First-principles data

1. CuGa2RhS5 in Cm: r2SCAN+rVV10 formation enthalpy -0.72 eV/atom
2. KNpH2Br8 in P-1, no. 2: r2SCAN+rVV10 shifted to the HSE06 gap computed absorption edge offset above Eg 0.36 eV, direct optical absorption onset E_onset at 10 μm⁻¹ 2.52 eV, direct absorption coefficient at 589 nm 0.72 per μm, limiting efficiency of a 0.5-micrometre-thick solar cell based on the direct absorption spectrum 16.4 %
3. Au3Ag4Cu2Sn3 in P3m1: DFT-HSE06 volume 18.8 Å^3/atom
4. Sr3YCr2O8 in P1, no. 1: r2SCAN+U computed E_gap 0.37 eV